rhombohedral Hf2WCr3 in R-3m, rhombohedral by r²SCAN → mean Bader charge (Hf) 1.33 e, mean Bader charge (W) -1.48 e, mean Bader charge (Cr) -0.39 e
rhombohedral TlNdS2 in R-3m, rhombohedral by r²SCAN+rVV10 → mean Bader charge (Tl) 0.61 e, mean Bader charge (Nd) 1.94 e, mean Bader charge (S) -1.27 e
monoclinic C10H2I2O2S2 in P21/c, monoclinic by r²SCAN+rVV10 → mean Bader charge (C) 0.08 e, mean Bader charge (H) 0.17 e, mean Bader charge (O) -1.17 e, mean Bader charge (S) 0.38 e, mean Bader charge (I) 0.24 e
triclinic Cu2Mn3Cr(PO4)6 in P1, triclinic by r²SCAN+U → mean Bader charge (Cu) 1.39 e, mean Bader charge (Mn) 2.09 e, mean Bader charge (Cr) 2.02 e, mean Bader charge (P) 3.90 e, mean Bader charge (O) -1.44 e
monoclinic ScIn4I7 in C2/m, monoclinic by r²SCAN+rVV10 → mean Bader charge (Sc) 1.79 e, mean Bader charge (In) 0.64 e, mean Bader charge (I) -0.62 e
tetragonal La2Ir4AuSb3 in P-4m2, tetragonal by r²SCAN → mean Bader charge (La) 1.65 e, mean Bader charge (Ir) -0.98 e, mean Bader charge (Au) -0.47 e, mean Bader charge (Sb) 0.36 e
triclinic Fe2Rh5Ir2 in P-1, triclinic by r²SCAN → mean Bader charge (Fe) 0.74 e, mean Bader charge (Rh) -0.14 e, mean Bader charge (Ir) -0.40 e
AgGe3Te4 in Imm2 by r²SCAN+rVV10 → mean Bader charge (Ag) 0.18 e, mean Bader charge (Ge) 0.40 e, mean Bader charge (Te) -0.35 e
tetragonal Sm5Ga3 in I4/mcm, tetragonal by r²SCAN → mean Bader charge (Sm) 1.11 e, mean Bader charge (Ga) -1.84 e
Cs2RbSb2Cl9 in P-3m1 by r²SCAN+rVV10 → mean Bader charge (Cs) 0.88 e, mean Bader charge (Rb) 0.90 e, mean Bader charge (Sb) 1.67 e, mean Bader charge (Cl) -0.67 e
tetragonal Pt5GeSi in P4/mmm, tetragonal by r²SCAN → mean Bader charge (Pt) -0.50 e, mean Bader charge (Ge) 0.79 e, mean Bader charge (Si) 1.70 e
monoclinic C8H12MgN2O8 in P21/c, monoclinic by r²SCAN+rVV10 → mean Bader charge (N) -1.30 e, mean Bader charge (H) 0.28 e, mean Bader charge (Mg) 1.79 e, mean Bader charge (C) 0.99 e, mean Bader charge (O) -1.31 e
Ca4Ni3C5 in C2/m by r²SCAN → mean Bader charge (Ca) 1.44 e, mean Bader charge (Ni) -0.21 e, mean Bader charge (C) -1.02 e
orthorhombic Y2ScRhPd2Sn3 in Amm2, orthorhombic by r²SCAN → mean Bader charge (Y) 1.68 e, mean Bader charge (Sc) 1.60 e, mean Bader charge (Rh) -1.21 e, mean Bader charge (Pd) -1.45 e, mean Bader charge (Sn) -0.28 e
orthorhombic Sc6Ru5In in Immm, orthorhombic by r²SCAN → mean Bader charge (Sc) 1.48 e, mean Bader charge (Ru) -1.60 e, mean Bader charge (In) -0.87 e
Cu3Au3Ga2 in R32 by r²SCAN → mean Bader charge (Cu) 0.19 e, mean Bader charge (Au) -0.57 e, mean Bader charge (Ga) 0.56 e